According to PBEsol, Sc$_{5}$AlN$_{6}$ (C2/m) has a volume of the conventional unit cell (Z = 2) of 257.2 Å³ and a volume per atom of 10.72 Å³.

According to r2SCAN, Mn$_{3}$Co$_{5}$B$_{2}$ (P4/mbm) has a volume of the conventional unit cell (Z = 2) of 205.0 Å³ and a volume per atom of 10.25 Å³.

According to r2SCAN, CdZn$_{3}$Pb$_{2}$O$_{8}$ (R-3m) has a volume of the conventional unit cell (hexagonal axes, 42 atoms) of 536.1 Å³.

At the r2SCAN level, Yb$_{2}$Al$_{3}$Sn$_{3}$ (Cmmm) shows a volume of the conventional unit cell (16 atoms) of 350.7 Å³.

According to PBEsol, Fe3PdPt3Ni2 (Cm) has a volume of the conventional unit cell of 232.4 Å³, a number of formula units Z of 2 and a volume per atom of 12.91 Å³.

According to r2SCAN, cadmium metaniobate (Pbcn) has a volume of the conventional unit cell of 450.3 Å³ and a number of formula units Z of 4.

At the rev-vdW-DF2 level, Hf$_{2}$Sn$_{3}$S$_{2}$Se$_{8}$ (P3m1) shows a volume of the conventional unit cell (Z = 1) of 377.5 Å³ and a volume per atom of 25.17 Å³.

At the PBE level, YVCo$_{3}$B (P6/mmm) shows a volume of the conventional unit cell (12 atoms) of 151.4 Å³.

At the r2SCAN+rVV10 level, thorium nitride fluoride (R-3m) shows a volume of the conventional unit cell (hexagonal axes, 18 atoms) of 279.9 Å³.

According to r2SCAN, cubic double perovskite Sr$_{2}$MnMoO$_{6}$ (Fm-3m) has a volume of the conventional unit cell (Z = 4) of 498.1 Å³.

According to rMS-RPBEl, Mg$_{3}$ZnCd (Cm) has a volume of the conventional unit cell (10 atoms) of 213.5 Å³.

At the PBEsol level, HgSn$_{2}$ZnS$_{4}$ (C2/m) shows a volume of the conventional unit cell of 342.1 Å³ and a number of formula units Z of 2.

At the MACE-MPA-0 (machine-learned potential) level, In$_{3}$AlP$_{3}$As (Amm2) shows a volume of the conventional unit cell of 411.6 Å³, a number of formula units Z of 2 and a volume per atom of 25.73 Å³.

According to r2SCAN+rVV10, K$_{4}$CuIn$_{5}$Se$_{10}$ (P-1) has a volume of the conventional unit cell of 1124 Å³ and a number of atoms in the cell of 40.

At the PET-OMAD-S (machine-learned potential) level, Ta$_{5}$NbN$_{6}$ (P-6) shows a volume of the conventional unit cell (Z = 1) of 135.1 Å³.

At the PBEsol level, BeAu$_{2}$Br$_{4}$ (I-42m) shows a volume of the conventional unit cell (Z = 2) of 384.4 Å³.